Crystal, Symmetry, System, Method, Remark, Result, measured
CuGaHg2Te4, No. 121, -, r2SCAN + SOC, "The undoped crystal's own electrons and holes change the coefficient by 10 μV/K or more up to 10¹⁹ per cm³ at 300 K, up to 10¹⁹ at 600 K and up to 10²⁰ at 900 K, and the second set's often at heavier doping and lower temperature too. Those values, of which some even have their sign reversed, hang on the gap, and on giving electrons and holes the same relaxation time. r2SCAN usually makes a gap too narrow", undoped Seebeck coefficient at room temperature -84 μV K⁻¹; undoped Seebeck coefficient at 600 K -69 μV K⁻¹; undoped Seebeck coefficient at 900 K -64 μV K⁻¹, -
La6P3SSe2, No. 12, -, r2SCAN+rVV10, -, "L* (CIELAB colour) 53; CIELAB a* (+ red, − green) -10; b* value -11; C* 15", -
Bi3O2S4Y, No. 8, -, DFT-r2SCAN, -, enthalpy of formation -1.2 eV/atom, -
C13H10N2O4, No. 2, -, r2SCAN+rVV10, -, energy above the convex hull 443 meV atom⁻¹; E_coh per atom 5.04 eV/atom; calculated density 1.58 g/cc, -
Br5LiPbRb2, No. 36, -, r2SCAN shifted to the HSE06 gap + SOC, -, RI (long-wavelength limit) 1.88; high-frequency dielectric constant 3.55; real part of the complex refractive index at 589 nm 1.96; birefringence in the long-wavelength limit 0.056; optical birefringence at 589 nm 0.071; reciprocal dispersive power 16, -
Mo3NiRh4, No. 139, -, DFT-r2SCAN, -, imaginary part of the dielectric constant due to interband transitions at 0.5 eV 110; imaginary part of the dielectric constant due to interband transitions at 0.75 eV 81; imaginary part of the dielectric constant due to interband transitions at 1 eV 74; imaginary part of the dielectric constant due to interband transitions at 1.25 eV 59; imaginary part of the dielectric constant due to interband transitions at 1.5 eV 56; imaginary part of the dielectric constant due to interband transitions at 2 eV 43, -
BiSb3Se6, No. 11, "F-on-Se substitution (F_Se), Wyckoff site 2e at 0.76, 0.25, 0.24, growth conditions giving the lowest defect formation energy", r2SCAN+rVV10 with HSE06 band edges, -, formation energy (EF = Eg/2) 0.59 eV, -
Ga2Mg2N4Sr, No. 8, -, DFT-r2SCAN, -, powder SHG coefficient 6.67 pm/V; d_max for E(2ω) ∥ E(ω) 13.0 pm/V; Miller's rule coefficient Δ 0.075 pm/V, -
C2OZr3, No. 12, -, DFT-r2SCAN, -, principal EFG component Vzz at the O site -0.55 ×10²¹ V/m²; EFG asymmetry parameter η at the O site 0.33; O quadrupolar coupling magnitude 0.343 MHz; highest zero-field quadrupole resonance frequency of the O nuclei 0.101 MHz, -
Ni3Sb4Ti3, No. 220, -, DFT-r2SCAN, -, enthalpy of formation -0.4 eV/atom, -
ordered Na1.5Li0.5PbO3, No. 12, at 300 kelvin, DFT-r2SCAN, -, third- to second-order force ratio F3/F2 in percent at classical thermal displacements 19; four-phonon scattering as a percentage of all scattering of heat-carrying phonons 13; wave-like tunneling share of κL in percent 16, -
Sr4Al6O12(SO4), I-43m, holes, r2SCAN + SOC, -, S at carrier concentration 1e+18 cm⁻³ and T = 900 K 723 μV K⁻¹; S at carrier concentration 1e+19 cm⁻³ and T = 900 K 525 μV K⁻¹; S at carrier concentration 1e+20 cm⁻³ and T = 900 K 328 μV K⁻¹; S at carrier concentration 1e+21 cm⁻³ and T = 900 K 142 μV K⁻¹, -
Ca3Ga2Si2, No. 71, -, DFT-r2SCAN, -, unscreened intraband plasma energy 2.74 eV; smallest principal value of unscreened ħω_p 1.27 eV; first (lowest) plasmon energy 0.77 eV; interband transition threshold 0.65 eV; transparency window width above the plasmon energy 0.00 eV; solar-weighted absorptance of an optically thick sample 58 %, -
AgBaGaPd, No. 160, -, MS1, -, enthalpy of formation -0.5 eV/atom, -
O3W, No. 157, -, DFT-r2SCAN, -, bulk modulus B 133 GPa, O3W (P21/c): bulk modulus = 27 GPa
R-3m GST124(0001)/Fd-3m carbon(111) interface, -, -, r2SCAN+rVV10 with HSE06 band edges, -, barrier height for holes going from the film to the substrate 1.46 eV, -
Ba2MgO3, No. 15, -, DFT-r2SCAN, -, calculated electronic band gap 4.1 eV, -
Cu8YZn4, No. 139, -, DFT-r2SCAN, -, cell volume per atom 14 Å3/atom, -
Ba2OP2Zn2, No. 12, -, r2SCAN + SOC, "The undoped crystal's own electrons and holes change the coefficient by 10 μV/K or more up to 10¹⁸ per cm³ at 900 K, and the second set's often at heavier doping and lower temperature too. Those values hang on the gap, and on giving electrons and holes the same relaxation time. r2SCAN usually makes a gap too narrow. HSE06 gives these bands a gap of 1.61 eV", undoped Seebeck coefficient at 600 K -480 μV K⁻¹; undoped Seebeck coefficient at 900 K -322 μV K⁻¹, -
Ni2PdSn, No. 225, -, DFT-r2SCAN, -, imaginary part of the dielectric constant due to interband transitions at 0.5 eV 18; imaginary part of the dielectric constant due to interband transitions at 0.75 eV 19; imaginary part of the dielectric constant due to interband transitions at 1 eV 18; imaginary part of the dielectric constant due to interband transitions at 1.25 eV 17; imaginary part of the dielectric constant due to interband transitions at 1.5 eV 17; imaginary part of the dielectric constant due to interband transitions at 2 eV 13, -
BO3Rh, No. 167, p-type transport, HSE06 + SOC, -, maximum PF/τ at room temperature 28 ×10¹⁰ W/(m K² s); maximum PF/τ at 600 K 40 ×10¹⁰ W/(m K² s); maximum PF/τ at 900 K 45 ×10¹⁰ W/(m K² s), -
C5H8Se3, No. 15, -, HSE06+D3, -, d_avg (Se site to first-shell neighbours) 1.888 Å, -
Br6KVY, No. 163, -, r2SCAN + SOC, -, V orbital moment for magnetization along the c axis -0.009 Bohr magnetons; orbital magnetic moment of vanadium with spins along [1 −1 0] -0.008 Bohr magnetons, -
Co6Ga5Sc, No. 65, -, DFT-r2SCAN, -, dNN(Co–Ga) 2.45 Å; dNN(Sc–Co) 2.56 Å, -